Task: estimate the PBEsol result for Hg3ZnS3Te (space group R3m).
Answer: volume of the conventional unit cell (hexagonal axes) 618.2 Å³ and number of formula units Z 3

Task: estimate the PET-OMAD-S (machine-learned potential) result for SnGeC4 (space group Cm).
Answer: unit cell volume 141.9 Å³ and number of atoms in the cell 12

Task: estimate the HSE06 result for RuGaGe (space group F-43m).
Answer: volume of the conventional unit cell 198.4 Å³ and number of atoms in the cell 12

Q: What does HSE06 give for chalcopyrite MgSnAs2?
A: The unit cell volume (16 atoms) is 442.6 Å³.

Q: What does HSE06+D3 give for K4ZnAs2 (space group R-3m)?
A: The conventional cell volume (hexagonal axes, 21 atoms) is 718.4 Å³.

Q: What does rSCAN give for CaAl2Bi2 (space group R-3m)?
A: The volume of the conventional unit cell (hexagonal axes) is 457.3 Å³, the number of atoms in the cell is 15 and the volume per atom is 30.49 Å³.

Task: estimate the r²SCAN result for OsRhAl2 (space group I4/mmm).
Answer: unit cell volume (Z = 4) 213.0 Å³

Q: What does r2SCAN+D3(BJ)-ATM+SOC give for BaCa2Sn (space group Cmcm)?
A: The unit cell volume is 625.6 Å³, the number of atoms in the cell is 16 and the volume per atom is 39.10 Å³.

Q: What does MEAM (force field) give for Pt5Al3 (space group Pbam)?
A: The unit cell volume (Z = 2) is 229.5 Å³.

Q: What does r²SCAN give for Zr6Tl2O (space group Fm-3m)?
A: The cell volume is 729.4 Å³ and the number of formula units Z is 4.

Task: estimate the MS0 result for TlPF6 (space group R-3m).
Answer: unit-cell volume (hexagonal axes) 357.1 Å³ and number of formula units Z 3

Task: estimate the r2SCAN+rVV10 result for Fr2AgSbCl6 (space group Fm-3m).
Answer: cell volume 1213 Å³, number of atoms in the cell 40 and volume per atom 30.32 Å³